Simulation summary

| Crystal | Symmetry | Theory | Result |
|---|---|---|---|
| Nb2Pt | I4/mcm | HSE06 | volume of the unit cell (Z = 4) 210.0 Å³ |
| monoclinic BaW<sub>2</sub>S<sub>6</sub> | #12 | HSE06 | volume of the unit cell 452.5 Å³; number of formula units Z 2 |
| rhombohedral CaBi<sub>2</sub>O<sub>4</sub> | #166 | r2SCAN+rVV10 | volume of the unit cell (hexagonal axes) 381.1 Å³; number of formula units Z 3; volume per atom 18.15 Å³ |
| monoclinic KTiCl<sub>3</sub> | #15 | r2SCAN+U+rVV10 | volume of the unit cell (Z = 4) 507.4 Å³; volume per atom 25.37 Å³ |
| ScSbO4 | P2/c | r2SCAN+rVV10 | volume of the unit cell 138.8 Å³; number of formula units Z 2; volume per atom 11.57 Å³ |
| tetragonal MgCu<sub>2</sub>S<sub>2</sub> | #115 | PET-OMAD-S (machine-learned potential) | volume of the unit cell 83.38 Å³; number of formula units Z 1; volume per atom 16.68 Å³ |
| TiNiGeSi | Pmn21 | MACE-MPA-0 (machine-learned potential) | volume of the unit cell 109.2 Å³; number of formula units Z 2 |
| orthorhombic AcTeCl | #62 | r2SCAN+rVV10 | volume of the unit cell (12 atoms) 368.4 Å³; volume per atom 30.70 Å³ |
| hexagonal Hf<sub>2</sub>SO | #187 | r²SCAN | volume of the unit cell 57.33 Å³; number of atoms in the cell 4 |
| 2H-WSe<sub>2</sub> | #194 | r2SCAN+rVV10 | volume of the unit cell (Z = 2) 124.6 Å³; volume per atom 20.77 Å³ |
| trigonal Hf<sub>2</sub>S<sub>2</sub>SeTe | #156 | BEEF-vdW | volume of the unit cell (6 atoms) 162.1 Å³ |
| tetragonal Fe<sub>2</sub>Al | #139 | PET-OMat-S (machine-learned potential) | volume of the unit cell 72.34 Å³; number of formula units Z 2 |
| Cd3In | Pm-3m | SevenNet-0 (machine-learned potential) | volume of the unit cell (4 atoms) 97.73 Å³ |
| aravaipaite (Pb<sub>3</sub>AlF<sub>9</sub>·H<sub>2</sub>O) | #2 | r2SCAN+rVV10 | volume of the unit cell 403.8 Å³; number of atoms in the cell 32 |
| Sr2Pb | Pnma | PBEsol | volume of the unit cell 451.3 Å³; number of formula units Z 4 |
| Ba4Bi2S | I4/mmm | r2SCAN+D4 | volume of the unit cell 624.0 Å³; number of formula units Z 2 |
| monoclinic Ba<sub>2</sub>YZrO<sub>6</sub> | #12 | r²SCAN | volume of the unit cell (20 atoms) 317.9 Å³ |
| tetragonal Zr<sub>2</sub>VIn | #123 | PBEsol | volume of the unit cell 78.22 Å³; number of atoms in the cell 4 |
| monoclinic TaNb<sub>5</sub>W<sub>6</sub> | #8 | PET-OMat-S (machine-learned potential) | volume of the unit cell (24 atoms) 410.8 Å³ |
| Sr3CaZr4O12 | Pm | r²SCAN | volume of the unit cell 274.0 Å³; number of formula units Z 1 |
| triclinic C<sub>42</sub>H<sub>24</sub>N<sub>16</sub>Se<sub>2</sub> | #2 | rVV10 | volume of the unit cell (84 atoms) 954.5 Å³ |
| CuHg3Al8 | Pm-3m | r²SCAN | volume of the unit cell 225.6 Å³; number of formula units Z 1; volume per atom 18.80 Å³ |
| rhombohedral GeSi<sub>2</sub>N<sub>4</sub> | #160 | GFN1-xTB (tight binding) | volume of the unit cell (hexagonal axes, 42 atoms) 396.8 Å³ |
| orthorhombic Ba<sub>2</sub>CuS<sub>3</sub> | #71 | MACE-MPA-0 (machine-learned potential) | volume of the unit cell 331.5 Å³; number of formula units Z 2; volume per atom 27.62 Å³ |